When LaNi$_{3}$CuZn (space group P2/m) is calculated with r2SCAN, the interband imaginary permittivity ε″ at 0.5 eV is 100, the interband imaginary permittivity ε″ at 0.75 eV is 76, the interband imaginary permittivity ε″ at 1 eV is 54, the interband imaginary permittivity ε″ at 1.25 eV is 38, the interband imaginary permittivity ε″ at 1.5 eV is 30 and the interband imaginary permittivity ε″ at 2 eV is 18.
When Cu$_{6}$AuSn (space group P-6m2) is calculated with r2SCAN, the interband imaginary permittivity ε″ at 3 eV is 9.1 and the interband imaginary permittivity ε″ at 5 eV is 5.8.
We ran r2SCAN on Ni$_{10}$SnP$_{3}$ (space group P-3m1) and found that its interband imaginary permittivity ε″ at 0.5 eV is 88, its interband imaginary permittivity ε″ at 0.75 eV is 66, its interband imaginary permittivity ε″ at 1 eV is 45, its interband imaginary permittivity ε″ at 1.25 eV is 32, its interband imaginary permittivity ε″ at 1.5 eV is 26 and its interband imaginary permittivity ε″ at 2 eV is 17.
When TaMn$_{4}$Zn (space group F-43m) is calculated with r2SCAN, the interband imaginary permittivity ε″ at 0.5 eV is 79, the interband imaginary permittivity ε″ at 0.75 eV is 56, the interband imaginary permittivity ε″ at 1 eV is 53, the interband imaginary permittivity ε″ at 1.25 eV is 54, the interband imaginary permittivity ε″ at 1.5 eV is 43 and the interband imaginary permittivity ε″ at 2 eV is 33.
We ran r2SCAN on Ti$_{3}$Ga$_{4}$ (space group I4/mmm) and found that its interband imaginary permittivity ε″ at 3 eV is 13 and its interband imaginary permittivity ε″ at 5 eV is 14.
When Li$_{4}$Pt$_{3}$Si (space group R32) is calculated with r2SCAN, the interband imaginary permittivity ε″ at 0.5 eV is 49, the interband imaginary permittivity ε″ at 0.75 eV is 37, the interband imaginary permittivity ε″ at 1 eV is 32, the interband imaginary permittivity ε″ at 1.25 eV is 22, the interband imaginary permittivity ε″ at 1.5 eV is 21 and the interband imaginary permittivity ε″ at 2 eV is 15.
When MgPt$_{2}$Au$_{8}$ (space group C2/m) is calculated with r2SCAN, the interband imaginary permittivity ε″ at 0.5 eV is 87, the interband imaginary permittivity ε″ at 0.75 eV is 35, the interband imaginary permittivity ε″ at 1 eV is 20, the interband imaginary permittivity ε″ at 1.25 eV is 17, the interband imaginary permittivity ε″ at 1.5 eV is 17 and the interband imaginary permittivity ε″ at 2 eV is 14.
When LaCoB (space group P4/nmm) is calculated with r²SCAN+rVV10, the interband imaginary permittivity ε″ at 0.5 eV is 32, the interband imaginary permittivity ε″ at 0.75 eV is 39, the interband imaginary permittivity ε″ at 1 eV is 27, the interband imaginary permittivity ε″ at 1.25 eV is 24, the interband imaginary permittivity ε″ at 1.5 eV is 19 and the interband imaginary permittivity ε″ at 2 eV is 15.
We ran r2SCAN on Cu$_{3}$As (space group Pm-3m) and found that its interband imaginary permittivity ε″ at 3 eV is 13 and its interband imaginary permittivity ε″ at 5 eV is 6.6.
We ran r2SCAN on TaW$_{6}$Mo (space group P4/mmm) and found that its interband imaginary permittivity ε″ at 3 eV is 21 and its interband imaginary permittivity ε″ at 5 eV is 22.
We ran r2SCAN on Rh$_{4}$In$_{3}$Sn (space group I4/mmm) and found that its interband imaginary permittivity ε″ at 3 eV is 11 and its interband imaginary permittivity ε″ at 5 eV is 8.5.
When La$_{3}$Rh$_{2}$AgIn$_{3}$ (space group P-62m) is calculated with r2SCAN, the interband imaginary permittivity ε″ at 3 eV is 14 and the interband imaginary permittivity ε″ at 5 eV is 6.2.
When ZrNb2Ru3 (space group P4/mmm) is calculated with r2SCAN, the interband imaginary permittivity ε″ at 3 eV is 31 and the interband imaginary permittivity ε″ at 5 eV is 17.
When Mg$_{3}$AgAu$_{12}$ (space group P4/mmm) is calculated with r2SCAN, the interband imaginary permittivity ε″ at 3 eV is 8.7 and the interband imaginary permittivity ε″ at 5 eV is 4.2.
We ran r2SCAN on Pd2InSn (space group Pmmn) and found that its interband imaginary permittivity ε″ at 3 eV is 10 and its interband imaginary permittivity ε″ at 5 eV is 5.6.
We ran r2SCAN on CaYZnIn (space group F-43m) and found that its interband imaginary permittivity ε″ at 0.5 eV is 77, its interband imaginary permittivity ε″ at 0.75 eV is 56, its interband imaginary permittivity ε″ at 1 eV is 18, its interband imaginary permittivity ε″ at 1.25 eV is 9.0, its interband imaginary permittivity ε″ at 1.5 eV is 8.2 and its interband imaginary permittivity ε″ at 2 eV is 21.
We ran r2SCAN on Ba$_{2}$InAl$_{4}$Ge$_{3}$ (space group P-4m2) and found that its interband imaginary permittivity ε″ at 3 eV is 19 and its interband imaginary permittivity ε″ at 5 eV is 5.6.
When YbMnGe (space group Pnma) is calculated with r2SCAN, the interband imaginary permittivity ε″ at 0.5 eV is 42, the interband imaginary permittivity ε″ at 0.75 eV is 22, the interband imaginary permittivity ε″ at 1 eV is 16, the interband imaginary permittivity ε″ at 1.25 eV is 14, the interband imaginary permittivity ε″ at 1.5 eV is 16 and the interband imaginary permittivity ε″ at 2 eV is 20.
When ordered Hf$_{0.2}$Zr$_{0.8}$ (space group Imma) is calculated with r2SCAN, the interband imaginary permittivity ε″ at 3 eV is 17 and the interband imaginary permittivity ε″ at 5 eV is 7.4.
We ran r2SCAN on Pt$_{4}$GaSi (space group P4/mmm) and found that its interband imaginary permittivity ε″ at 3 eV is 11 and its interband imaginary permittivity ε″ at 5 eV is 7.1.
When Mg$_{2}$Ir$_{2}$In (space group P4/mbm) is calculated with r2SCAN, the interband imaginary permittivity ε″ at 0.5 eV is 3.3, the interband imaginary permittivity ε″ at 0.75 eV is 5.7, the interband imaginary permittivity ε″ at 1 eV is 5.8, the interband imaginary permittivity ε″ at 1.25 eV is 13, the interband imaginary permittivity ε″ at 1.5 eV is 19 and the interband imaginary permittivity ε″ at 2 eV is 27.
When CaY$_{2}$Al (space group Immm) is calculated with r2SCAN, the interband imaginary permittivity ε″ at 0.5 eV is 58, the interband imaginary permittivity ε″ at 0.75 eV is 42, the interband imaginary permittivity ε″ at 1 eV is 31, the interband imaginary permittivity ε″ at 1.25 eV is 20, the interband imaginary permittivity ε″ at 1.5 eV is 17 and the interband imaginary permittivity ε″ at 2 eV is 15.
When LuPdAs (space group P-62m) is calculated with r2SCAN, the interband imaginary permittivity ε″ at 3 eV is 14 and the interband imaginary permittivity ε″ at 5 eV is 9.3.
When RuPt2Sn4 (space group R-3m) is calculated with r2SCAN, the interband imaginary permittivity ε″ at 3 eV is 16 and the interband imaginary permittivity ε″ at 5 eV is 8.0.